Simulation summary

HSE06 hybrid DFT predicts that MgIn₂Te₄ in I4̄, No. 82 has a conventional cell volume of 506.1 Å³ and a number of atoms in the cell of 14.
r²SCAN+rVV10 gives K₃LiHf₂Te₆ in C2/m, No. 12 a volume of the conventional unit cell of 765.6 Å³, a number of formula units Z of 2 and a volume per atom of 31.90 Å³.